Sr2PtZn3Ga4 (space group P-4m2) was studied in r²SCAN, where its interband ε_2 at 0.5 eV equals 71, its interband ε_2 at 0.75 eV equals 45, its interband ε_2 at 1 eV equals 24, its interband ε_2 at 1.25 eV equals 21, its interband ε_2 at 1.5 eV equals 30 and its interband ε_2 at 2 eV equals 13.
Within r²SCAN with HSE06 band edges, a vacancy on the fluorine sublattice in monoclinic Ag₂Zn₃F₈ (space group C2/m, monoclinic) (site 8j at 0.1 0.22 0.19) is found to have a zero-phonon line for hole capture in charge state -1 of 2.37 eV, a lattice reorganization energy λ (h⁺ capture, initial q = -1) of 1.33 eV, a classical activation barrier to radiationless hole capture at a centre of charge -1 of 0.21 eV and a PL FWHM (300 K, hole capture, initial charge -1) of 0.64 eV.
hexagonal ZrTeS (space group P6₃mc, hexagonal) was studied in r²SCAN+rVV10, where its interband ε_2 at 0.5 eV equals 1.8, its interband ε_2 at 0.75 eV equals 9.3, its interband ε_2 at 1 eV equals 8.3, its interband ε_2 at 1.25 eV equals 9.1, its interband ε_2 at 1.5 eV equals 23 and its interband ε_2 at 2 eV equals 8.6.
triclinic Li₁₁Nb₁₂O₃₆ (space group P1, triclinic) was studied in r²SCAN, where its shear modulus equals 65.6 GPa, its elastic modulus equals 164 GPa, its lateral contraction ratio ν equals 0.25, its density equals 4.60 g/cc, its bulk modulus (K) equals 110 GPa and its universal anisotropy index (5G_V/G_R + K_V/K_R − 6) equals 0.12.
cubic Ti₂MnFe (space group Fm-3m, cubic) (no spin) was studied in r²SCAN, where its ΔE_f equals -0.14 eV per atom.
a film of P6₃/mmc chromium aluminum carbide (0001) on Aea2 Si₂CN₄(100) was studied in r²SCAN+rVV10 with HSE06 band edges (remark: this method failed a lab check: a barrier's change between two metals on one substrate), where its φ_Bn equals 2.92 eV and its φ_Bp equals 2.85 eV.
YbCo2 (space group Fd-3m) was studied in r²SCAN (remark: elastically unstable), where its density equals 10.8 g/cc.
Within r²SCAN, Co10InRh3Ni2 (space group Pm) is found to have a volume of 12.1 Å³ per atom.
Within r²SCAN, SrLaIn2 (space group Pmmm) is found to have a ρλ along the worst axis of 43.0 ×10⁻¹⁶ Ω m².
Within r²SCAN+U, monoclinic vanadium(III) oxyfluoride (space group P2₁, monoclinic) (at 300 K) is found to have a frequency at 50% cumulative lattice thermal conductivity of 101 cm-1 and a frequency at 90% cumulative lattice thermal conductivity of 208 cm-1.
N-type carriers in monoclinic lanthanum calcium oxyborate (space group Cm, monoclinic) was studied in HSE06+SOC, where its (S²σ/τ)_max at room temperature equals 6.1 ×10¹⁰ W/(m K² s), its (S²σ/τ)_max at T = 600 K equals 14 ×10¹⁰ W/(m K² s) and its (S²σ/τ)_max at T = 900 K equals 21 ×10¹⁰ W/(m K² s).
tetragonal gadolinium pyrogermanate (space group P4₁2₁2, tetragonal) (at 600 K) was studied in r²SCAN, where its lattice component of thermal conductivity (κ_l) equals 1.9 W/(m K), its lattice thermal conductivity κ_pure of isotopically pure material equals 1.9 W/(m K), its κ_ph with boundary scattering for 100 nm grains equals 1.6 W/(m K), its lattice thermal diffusivity (D_lat) equals 0.68 mm²/s, its constant-volume volumetric heat capacity ρc_v equals 2.81 MJ/(m³ K) and its anharmonic phonon linewidth as a percentage of phonon frequency (weighted by heat capacity) equals 4.6.
Within HSE06, a nitrogen-for-oxygen substitution in orthorhombic Rb₇Au₅O₂ (space group Immm, orthorhombic) (1 in 4) (remark: doubtful: the cells may differ in a second way, such as a distortion that only some of them made, so their differences needn't come from the stated change) is found to have a theoretical width of the largest electronic gap close to E_F of 0.908 eV and a theoretical energy separation between the highest filled and lowest empty states of 0.908 eV.
Pt5CuSi (space group P4/mmm) was studied in r²SCAN, where its intraband plasma frequency equals 5.89 eV, its Fermi velocity v_F (rms) equals 5.19 ×10⁵ m/s, its product of electrical resistivity ρ and carrier mean free path λ equals 8.24 ×10⁻¹⁶ Ω m², its plasma frequency along the direction where it is lowest equals 5.86 eV, its maximum plasma frequency equals 5.90 eV and its figure of merit ρλ along the optimal transport axis equals 7.52 ×10⁻¹⁶ Ω m².
Within r²SCAN+rVV10 with HSE06 band edges, R-3m Ba3Nb2O8(0001) on P63mc AlN(10-10) is found to have a valence band offset (Ba₃Nb₂O₈ relative to AlN) of -3.69 eV.
Within LDA, Au8Zn2Sn (space group C2/m) is found to have a density of states within about 0.4 eV of the Fermi energy of 0.281 states/eV per atom.
Within r²SCAN+SOC, monoclinic C₁₄H₁₀N₂O₅Zn (space group P2/c, monoclinic) is found to have a valence-band spin splitting of 0.00 meV, a linear-in-k valence-band spin-splitting parameter of 0.00 eV Å, a spin-splitting energy ΔE (CB) of 0.00 meV and a SOC-induced spin-splitting parameter α (conduction band) of 0.00 eV Å.
Within HSE06, tetragonal HfNi₂Si₂ (space group I4/mmm, tetragonal) is found to have a density of states within about 0.4 eV of the Fermi energy of 0.362 states/eV per atom.
monoclinic MgAl₆O₁₀ (space group Cm, monoclinic) was studied in r²SCAN (remark: signs depend on the cell's orientation), where its piezoelectric strain constant d11 equals -0.2 pC/N, its piezoelectric strain constant d12 equals 0.2 pC/N, its piezoelectric strain constant d13 equals -0.1 pC/N, its piezoelectric strain constant d15 equals 0.1 pC/N, its piezoelectric strain constant d24 equals 0.3 pC/N and its piezoelectric strain constant d26 equals 0.4 pC/N.
trigonal La₂YSb₃ (space group P-3m1, trigonal) was studied in r²SCAN+rVV10, where its interband ε_2 at 3 eV equals 11 and its interband ε_2 at 5 eV equals 9.9.
Within r²SCAN+rVV10, orthorhombic PaO₂Br (space group Cmcm, orthorhombic) is found to have a main component V_zz of the EFG tensor at Pa of 35.8 ×10²¹ V/m², a Pa-site field-gradient asymmetry parameter of 0.19, a main component V_zz of the EFG tensor at Br of -10.9 ×10²¹ V/m², a Br-site field-gradient asymmetry parameter of 0.29, a Br quadrupolar coupling constant C_Q (absolute value) of 81.5 MHz and a highest ν_NQR(Br) of 41.3 MHz.
Within GGA-PBEsol, orthorhombic Ti₂ZnGe₃ (space group Amm2, orthorhombic) (-2% biaxial strain in the (100) plane) is found to have a softest optical mode frequency at q = 0 (negative if unstable) of 98.69 cm-1.
tetragonal Hf₂CrPt (space group P4/mmm, tetragonal) was studied in r²SCAN, where its shortest Hf–Cr distance equals 2.79 Å and its shortest Hf–Pt distance equals 2.85 Å.
Within r²SCAN, Y6FeSn2 (space group P-62m) is found to have a density of electronic states at ε_F of 0.32 per eV per atom.